Task: estimate the DFT (r2SCAN) result for TiV$_{5}$Mn$_{6}$ (Cmmm, no. 65).
Answer: volume of the unit cell 316.8 Å³ and number of formula units Z 2

Task: estimate the DFT (r2SCAN) result for B2 ScRu.
Answer: volume of the unit cell (Z = 1) 32.56 Å³ and volume per atom 16.28 Å³

Task: estimate the PET-OMat-S (machine-learned potential) result for CaPd$_{4}$Ga$_{6}$ (P$\bar{6}$m2, no. 187).
Answer: volume of the unit cell (11 atoms) 193.8 Å³

Task: estimate the r2SCAN+rVV10 result for AcSn2Br7 (Cmc21).
Answer: volume of the unit cell 1263 Å³ and number of atoms in the cell 40

Task: estimate the SevenNet-0 (machine-learned potential) result for RhNiAgIn$_{3}$ (Amm2, no. 38).
Answer: volume of the unit cell (Z = 2) 210.7 Å³

Task: estimate the DFT (r2SCAN) result for Li$_{2}$Zn$_{3}$O$_{4}$ (Pmn2$_{1}$, no. 31).
Answer: volume of the unit cell 191.7 Å³ and number of formula units Z 2

Task: estimate the DFT (r2SCAN) result for CoPdSe$_{4}$ (P2$_{1}$/c, no. 14).
Answer: volume of the unit cell (12 atoms) 225.4 Å³ and volume per atom 18.78 Å³

Q: What does DFT (PBEsol) give for SrAg$_{2}$GaS$_{4}$ (I$\bar{4}$2m, no. 121)?
A: The volume of the unit cell (16 atoms) is 335.1 Å³.

Q: What does DFT (r2SCAN) give for BaNb$_{2}$O$_{6}$ (barium metaniobate) (C2/m, no. 12)?
A: The volume of the unit cell is 282.4 Å³ and the number of formula units Z is 2.

Task: estimate the hybrid DFT (HSE06) result for MgCdSn$_{2}$Bi$_{4}$ (I$\bar{4}$, no. 82).
Answer: volume of the unit cell 605.5 Å³ and number of formula units Z 2

Q: What does DFT (PBEsol) give for Sc$_{3}$VRu$_{4}$ (P4/mmm, no. 123)?
A: The volume of the unit cell is 121.1 Å³ and the number of formula units Z is 1.

Task: estimate the DFT (r2SCAN) result for RbLi2Sb (R-3m).
Answer: volume of the unit cell (hexagonal axes, 12 atoms) 361.4 Å³

Q: What does PET-MAD-S 1.6+D3(BJ) (machine-learned potential) give for beta-quartz germanium oxide?
A: The volume of the unit cell (Z = 3) is 146.7 Å³.

Q: What does DFT (LDA) give for TaNb$_{5}$Bi$_{6}$ (Cm, no. 8)?
A: The volume of the unit cell is 527.8 Å³ and the number of atoms in the cell is 24.

Q: What does DFT (PBE) give for SrPbHf$_{2}$O$_{6}$ (Pmm2, no. 25)?
A: The volume of the unit cell (10 atoms) is 142.5 Å³.

Task: estimate the DFT (r2SCAN) result for Hf$_{3}$NbGaGe$_{7}$ (Imm2, no. 44).
Answer: volume of the unit cell (Z = 2) 416.9 Å³

Q: What does r2SCAN+rVV10 give for BaV$_{2}$O$_{6}$ (barium metavanadate) (C2/m, no. 12)?
A: The volume of the unit cell is 241.4 Å³ and the number of formula units Z is 2.

Q: What does DFT (r2SCAN) give for Sc2C (P-3m1)?
A: The volume of the unit cell (Z = 1) is 54.34 Å³.

Q: What does rev-vdW-DF2 give for HfSnPtTe$_{6}$ (P3m1, no. 156)?
A: The volume of the unit cell is 262.6 Å³ and the number of formula units Z is 1.

Q: What does DFT (PBEsol) give for WN (P63mc)?
A: The volume of the unit cell is 46.38 Å³ and the number of atoms in the cell is 4.

Task: estimate the r2SCAN+U+rVV10 result for NaMnInBr4 (P21/m).
Answer: volume of the unit cell (Z = 2) 430.6 Å³ and volume per atom 30.76 Å³

Task: estimate the DFT (r2SCAN) result for Ti$_{2}$RhCu$_{2}$Ge$_{2}$Si$_{2}$ (P4/nmm, no. 129).
Answer: volume of the unit cell (72 atoms) 1044 Å³

Q: What does r2SCAN+SOC give for LaIrGeN (P4/nmm, no. 129)?
A: The volume of the unit cell (8 atoms) is 139.7 Å³.

Q: What does PET-OMat-S+D3(BJ) (machine-learned potential) give for Cd$_{3}$HgS$_{4}$ (Cm, no. 8)?
A: The volume of the unit cell is 406.6 Å³, the number of atoms in the cell is 16 and the volume per atom is 25.41 Å³.

Task: estimate the PET-OMat-S (machine-learned potential) result for MgGa2Se2Te2 (P1).
Answer: volume of the unit cell 209.4 Å³, number of atoms in the cell 7 and volume per atom 29.91 Å³

Q: What does optB88-vdW give for WMo$_{3}$Se$_{4}$S$_{2}$Te$_{2}$ (Pm, no. 6)?
A: The volume of the unit cell is 267.9 Å³, the number of atoms in the cell is 12 and the volume per atom is 22.32 Å³.

Task: estimate the revPBE result for sylvanite (AgAuTe$_{4}$).
Answer: volume of the unit cell (12 atoms) 374.0 Å³ and volume per atom 31.17 Å³

Task: estimate the optB88-vdW result for TiS$_{2}$ (titanium(IV) sulfide) (P$\bar{3}$m1, no. 164).
Answer: volume of the unit cell (Z = 1) 58.81 Å³ and volume per atom 19.60 Å³

Q: What does DFT (PBEsol) give for Ge$_{5}$Si$_{3}$ (P3m1, no. 156)?
A: The volume of the unit cell is 174.2 Å³ and the number of formula units Z is 1.

Q: What does DFT (LDA) give for Mg$_{3}$Zn$_{2}$S$_{5}$ (I4/mmm, no. 139)?
A: The volume of the unit cell (20 atoms) is 330.0 Å³.

Task: estimate the DFT (LDA) result for alpha-quartz silicon dioxide.
Answer: volume of the unit cell 103.4 Å³ and number of formula units Z 3

Task: estimate the DFT (r2SCAN) result for BaZnGe (P4/nmm, no. 129).
Answer: volume of the unit cell 158.8 Å³ and number of formula units Z 2